crystal & space group & case & measured & method & remark & result \\
\hline
La3Ni2Ge2 & Immm & - & - & PBEsol & - & lowest optical phonon frequency at Γ (imaginary shown as negative) 36.74 cm⁻¹ \\
Ge4S2SeTe & Cm & - & - & r2SCAN & doubtful: it relaxed to a cell whose proportions differ from the given one's by over 8% & lowest optical phonon frequency at Γ (imaginary shown as negative) 53.36 cm⁻¹; mean electronic dielectric constant ε_∞ 16.24; long-wavelength refractive index n_∞ averaged over polarisation directions 4.030 \\
Sr2Fe3O5 & Cmmm & - & - & r2SCAN & - & lowest optical phonon frequency at Γ (imaginary shown as negative) 61.99 cm⁻¹ \\
Ca3Mg2Cu2As4 & P-3m1 & in the unit cell of Sr3Mg2Cu2As4 & - & PBEsol & - & lowest optical phonon frequency at Γ (imaginary shown as negative) 52.05 cm⁻¹ \\
Ca2Ag2SeTeF2 & P4mm & - & - & r2SCAN & - & lowest optical phonon frequency at Γ (imaginary shown as negative) 44.78 cm⁻¹ \\
Na2InGaH4 & Amm2 & +2.4% uniaxial strain along [001] & - & r2SCAN & - & lowest optical phonon frequency at Γ (imaginary shown as negative) -43.55 cm⁻¹ \\
Sr2CdSe3 & Immm & - & - & PBEsol & - & lowest optical phonon frequency at Γ (imaginary shown as negative) -53.80 cm⁻¹; mean electronic dielectric constant ε_∞ 7.056; long-wavelength refractive index n_∞ averaged over polarisation directions 2.656 \\
FeSi2 & P4/mmm & - & - & LDA & - & lowest optical phonon frequency at Γ (imaginary shown as negative) 233.6 cm⁻¹ \\
Sn2GeSi5 & P3m1 & (0001) plane strained biaxially by +0.8% & - & PBEsol & - & lowest optical phonon frequency at Γ (imaginary shown as negative) 44.98 cm⁻¹ \\
AgMgVSO3 & P1 & - & - & r2SCAN & - & lowest optical phonon frequency at Γ (imaginary shown as negative) 58.90 cm⁻¹ \\
Mg2Zn2SnPbO8 & C2/m & in the unit cell of Mg2Zn2SnGeO8 & - & PBEsol & - & lowest optical phonon frequency at Γ (imaginary shown as negative) 73.03 cm⁻¹ \\
SrLaAg2Sb2 & P-3m1 & on the lattice of SrLaPd2Sb2 & - & r2SCAN & - & lowest optical phonon frequency at Γ (imaginary shown as negative) 54.25 cm⁻¹ \\
SrAl2O4 & Pnma & in the unit cell of CaAl2O4 & unstrained SrAl2O4 (P21): refractive index 1.663 (at 589 nm, greatest principal value) & r2SCAN & - & lowest optical phonon frequency at Γ (imaginary shown as negative) 119.2 cm⁻¹; mean electronic dielectric constant ε_∞ 3.394; long-wavelength refractive index n_∞ averaged over polarisation directions 1.842 \\
Pt2Ge3 & P-3m1 & - & - & SevenNet-0 (machine-learned potential) & - & lowest optical phonon frequency at Γ (imaginary shown as negative) 36.38 cm⁻¹ \\
Ba2MgV2O8 & R-3m & - & - & PET-OMat-S+D3(BJ) (machine-learned potential) & - & lowest optical phonon frequency at Γ (imaginary shown as negative) -115.0 cm⁻¹ \\
In4AlN5 & R3m & -1.5% uniaxial strain parallel to [1-100] & - & r2SCAN & - & lowest optical phonon frequency at Γ (imaginary shown as negative) 53.77 cm⁻¹ \\